Computed values

Formula  Space group  Method  Result
orthorhombic C3H8ON2  Fdd2, #43  r2SCAN and r2SCAN+rVV10  high-frequency dielectric constant 2.35; ionic permittivity 0.77; refr. index 1.53; Δn 0.066; reflectance R (hν < Eg) 0.044; optical polarizability 8.75 Å³ per formula unit
Bi3Mg2Sb3O14  R-3m  r2SCAN with spin–orbit coupling  magnitude of the valence-band spin splitting 0.00 meV; coefficient α of the SOC-induced valence-band spin splitting 0.00 eV Å; spin-splitting energy ΔE (CB) 0.00 meV; conduction band spin splitting parameter αc 0.00 eV Å